Crystal, Symmetry, Theory, Result
SrPbTi2O6, I4mm, MACE-MPA-0 (machine-learned potential), unit cell volume (Z = 2) 254.4 Å³; volume per atom 12.72 Å³
OsAl, Pm-3m, PET-OMAD-S (machine-learned potential), unit cell volume 26.79 Å³; number of formula units Z 1
Zn3VNb2Ti6, Cmmm, r2SCAN meta-GGA, cell volume V 385.3 Å³; number of formula units Z 2
SiIn, F-43m, DFT (PBE), unit-cell volume 227.3 Å³; number of atoms in the cell 8
ScPdAuZn, F-43m, mBEEF, unit cell volume (Z = 4) 264.2 Å³
C14H12N2O4, P-1, r²SCAN+D3(BJ), cell volume V 293.0 Å³; number of atoms in the cell 32
PuYS3, Pnma, r2SCAN meta-GGA, unit-cell volume (Z = 4) 444.8 Å³
C15 TaCo2, Fd-3m, revPBE+D3, cell volume V (24 atoms) 293.0 Å³; volume per atom 12.21 Å³
La2CaO2, I4/mmm, DFT (PBEsol), cell volume 298.7 Å³; number of atoms in the cell 10; volume per atom 29.87 Å³
PdRbCsF4, Pmmm, WC, volume of the unit cell 156.3 Å³; number of atoms in the cell 7
InC, P63/mmc, DFT (PBEsol), unit-cell volume (Z = 2) 63.45 Å³
Hf2Ga, I4/mcm, r²SCAN+rVV10, cell volume 232.4 Å³; number of atoms in the cell 12
In2PbI4, C2/m, DFT (PBEsol), unit cell volume 616.5 Å³; number of atoms in the cell 14
RhFe4Ge, P4/mmm, r2SCAN meta-GGA, volume of the unit cell 74.28 Å³; number of atoms in the cell 6; volume per atom 12.38 Å³
1T-TiTe2, P-3m1, vdW-DF2, volume of the unit cell 94.34 Å³; number of atoms in the cell 3
Fe4PrP12, Im-3, PBE+D3, cell volume V (34 atoms) 462.4 Å³
Cs2RbP, Fm-3m, r2SCAN meta-GGA, cell volume V 637.8 Å³; number of formula units Z 4
hawleyite (cadmium monosulfide), -, Stillinger-Weber (force field), volume of the unit cell 198.7 Å³; number of formula units Z 4; volume per atom 24.83 Å³
AuCoBa2N2, Pmmm, DFT (PBEsol), volume of the conventional unit cell 116.9 Å³; number of formula units Z 1; volume per atom 19.49 Å³
Cd8Zn23InNTe31, P1, HSEsol, conventional cell volume 1842 Å³; number of formula units Z 1; volume per atom 28.78 Å³
OsAcRb2O6, Fm-3m, r2SCAN meta-GGA, volume of the conventional unit cell (Z = 4) 661.2 Å³
Al2GaInP3As, Cm, DFT (PBE), volume of the conventional unit cell 364.5 Å³; number of formula units Z 2; volume per atom 22.78 Å³
K2Cr4O13, Pc, r²SCAN+U, unit cell volume (Z = 2) 602.7 Å³
trigonal tellurium, -, WC, unit cell volume 95.48 Å³; number of atoms in the cell 3
WFeMg2O6, R32, r²SCAN+U, "conventional cell volume (hexagonal axes, 120 atoms) 1297 Å³"
chalcopyrite AlGaAs2, -, PET-OMAD-S (machine-learned potential), volume of the conventional unit cell 365.4 Å³; number of formula units Z 4
Y2O2(SeO3), Pnma, r²SCAN+rVV10, cell volume V (Z = 4) 470.4 Å³
Ni4MoP, Pnma, r2SCAN meta-GGA, conventional cell volume 271.0 Å³; number of atoms in the cell 24; volume per atom 11.29 Å³
Cu2LaNaP2, P-3m1, r²SCAN+rVV10, cell volume (Z = 1) 111.8 Å³
VNaOF4, P21/c, r2SCAN meta-GGA, unit-cell volume 369.6 Å³; number of formula units Z 4; volume per atom 13.20 Å³
AlNb2Hf, P4/mmm, WC, cell volume (Z = 1) 71.98 Å³
gamma-indium(II) selenide, -, PBE+D3(BJ), "conventional cell volume (hexagonal axes, 12 atoms) 351.5 Å³"